{"compound": "NbRuAu", "space_group": "Cmcm", "method": "r2SCAN", "mean imaginary part of the interband dielectric function from 800 to 2500 nm": 37}
{"compound": "Nb2CoIrNi8", "space_group": "P-4m2", "system": "-1.6% uniaxial strain along [100]", "method": "PBEsol", "D(E) averaged from about 0.4 eV below to about 0.4 eV above EF [states/eV per atom]": 1.083, "spin polarization P close to the Fermi level [%]": -26.81, "highest spin moment of any atom [Bohr magnetons]": 1.427, "strain-induced change in total energy [meV/atom]": 3.281, "σ (uniaxial, tension positive) [GPa]": -5.492}
{"compound": "Cd4TeSe3", "space_group": "I-42m, No. 121", "system": "temperature: 300", "method": "r²SCAN+rVV10", "phonon thermal conductivity κph in the direction where it is highest, from the Boltzmann equation with r2SCAN at 300 K [W/(m·K)]": 3.87, "r2SCAN-BTE orientationally averaged lattice thermal conductivity at 300 K in the isotopically pure limit [W/(m·K)]": 3.89, "relative weight of four-phonon processes in the scattering of heat-conducting phonons at 300 K (r2SCAN Boltzmann transport) [%]": 30.6, "r2SCAN BTE mean free path Λ50 at 50% thermal conductivity accumulation at 300 K [nm]": 131.9, "phononic thermal conductivity κph parallel to the crystallographic a axis at 300 K from the BTE at the r2SCAN level [W/(m·K)]": 3.87, "κph(300 K) parallel to b from the Peierls–Boltzmann equation at the r²SCAN level [W/(m·K)]": 3.87}
{"compound": "SrMgZnF6", "space_group": "P-31c, No. 163", "method": "r2SCAN", "percent change in lattice parameter a per 1% change in volume": 0.24, "percentage change in lattice constant c for a volume change of 1%": 0.53}
{"compound": "La3Ga5SnO14", "space_group": "P321, No. 150", "system": "substitutional F impurity at the O site (FO), site 2d at 1/3 2/3 0.82", "method": "r²SCAN with HSE06 band edges", "remark": "By its imaginary polar vibration the perfect crystal would distort at 0 K, and these numbers are for the undistorted form", "(+/-) CTL above the VBM [eV]": 4.31, "(+/-) CTL below the CBM [eV]": 0.87}
{"compound": "LaScAu4Al2", "space_group": "R-3m, No. 166", "method": "r2SCAN", "width of the hyperbolic region [eV]": 0.00, "mean imaginary part of the interband dielectric function from 800 to 2500 nm": 37}
{"compound": "Ca2SiO4", "space_group": "Pna21", "method": "r2SCAN", "ρ_calc [g/cm³]": 3.17, "E_compound − E_competing phases [meV/atom]": 21, "cohesive energy [eV per atom]": 6.19, "lab value": "density 3.14 g/cm³ (α'L)"}
{"compound": "CuZn(SO4)2", "space_group": "C2/m, No. 12", "method": "r²SCAN shifted to the HSE06 gap", "static refractive index n(0)": 1.71, "ion-clamped dielectric constant": 2.94, "optical constant n at 589 nm": 1.74, "optical anisotropy Δn in the long-wavelength limit": 0.058, "optical anisotropy Δn (589 nm)": 0.069, "Abbe coefficient": 35}